First-principles data

crystal & space group & functional & result \\
\hline
C$_8$H$_8$HoNO$_9$ & P$\bar{1}$ & r²SCAN+rVV10 shifted to the HSE06 gap & zero-frequency electronic refractive index 1.74; optical dielectric constant 3.03; index of refraction n for 589 nm light 1.78; double refraction at long wavelengths 0.274; refractive-index anisotropy at 589 nm 0.313; Abbe value 22 \\
Ag$_2$AuAsS$_4$ & I$\bar{4}$ & r²SCAN shifted to the HSE06 gap & zero-frequency electronic refractive index 3.06; optical dielectric constant 9.36; index of refraction n for 589 nm light 3.35; double refraction at long wavelengths 0.062; refractive-index anisotropy at 589 nm 0.670; direct absorption onset at α = 1 μm⁻¹ 0.93 eV \\
Cd(NH$_3$)$_2$I$_2$ & C2/m & r²SCAN+rVV10 shifted to the HSE06 gap & zero-frequency electronic refractive index 1.89; optical dielectric constant 3.59; index of refraction n for 589 nm light 1.95; double refraction at long wavelengths 0.110; refractive-index anisotropy at 589 nm 0.125; Abbe value 24 \\
PtRhF6 & C2 & r²SCAN shifted to the HSE06 gap & zero-frequency electronic refractive index 2.17; optical dielectric constant 4.69; index of refraction n for 589 nm light 2.46; double refraction at long wavelengths 0.283; refractive-index anisotropy at 589 nm 0.590; direct absorption onset at α = 1 μm⁻¹ 2.41 eV \\
RaLa$_2$MnS$_5$ & I4/mcm & r²SCAN+rVV10 shifted to the HSE06 gap & zero-frequency electronic refractive index 2.53; optical dielectric constant 6.38; index of refraction n for 589 nm light 2.72; double refraction at long wavelengths 0.016; refractive-index anisotropy at 589 nm 0.035; direct absorption onset at α = 1 μm⁻¹ 2.51 eV \\
C$_{14}$H$_{10}$CdO$_6$ & P2/c & r²SCAN+rVV10 shifted to the HSE06 gap & zero-frequency electronic refractive index 1.82; optical dielectric constant 3.30; index of refraction n for 589 nm light 1.88; double refraction at long wavelengths 0.430; refractive-index anisotropy at 589 nm 0.511; Abbe value 17 \\
LiRaP & Pnma & r²SCAN+rVV10 shifted to the HSE06 gap & zero-frequency electronic refractive index 2.77; optical dielectric constant 7.68; index of refraction n for 589 nm light 3.65; double refraction at long wavelengths 0.165; refractive-index anisotropy at 589 nm 0.527; direct absorption onset at α = 1 μm⁻¹ 1.79 eV \\
MgTcCl$_6$ & C2/m & r²SCAN+rVV10 shifted to the HSE06 gap & zero-frequency electronic refractive index 2.04; optical dielectric constant 4.16; index of refraction n for 589 nm light 2.15; double refraction at long wavelengths 0.126; refractive-index anisotropy at 589 nm 0.187; direct absorption onset at α = 1 μm⁻¹ 3.00 eV \\
Ni3Mn2Ti(PO4)6 & P1 & r²SCAN+U shifted to the HSE06 gap & zero-frequency electronic refractive index 2.15; optical dielectric constant 4.61; index of refraction n for 589 nm light 2.04; double refraction at long wavelengths 0.398; refractive-index anisotropy at 589 nm 0.739; direct absorption onset at α = 1 μm⁻¹ 1.34 eV \\
PbN2Br2 & C2/m & r²SCAN shifted to the HSE06 gap + SOC & zero-frequency electronic refractive index 1.97; optical dielectric constant 3.89; index of refraction n for 589 nm light 2.08; double refraction at long wavelengths 0.120; refractive-index anisotropy at 589 nm 0.144; Abbe value 12 \\
C$_{10}$H$_8$Br$_2$Cl$_2$CuN$_2$ & P2$_1$/c & r²SCAN+rVV10 shifted to the HSE06 gap & zero-frequency electronic refractive index 1.81; optical dielectric constant 3.26; index of refraction n for 589 nm light 1.84; double refraction at long wavelengths 0.258; refractive-index anisotropy at 589 nm 0.273; Abbe value 30 \\
RbRaUO$_4$ & I4mm & r²SCAN+U shifted to the HSE06 gap & zero-frequency electronic refractive index 1.90; optical dielectric constant 3.61; index of refraction n for 589 nm light 1.93; double refraction at long wavelengths 0.074; refractive-index anisotropy at 589 nm 0.076; Abbe value 37 \\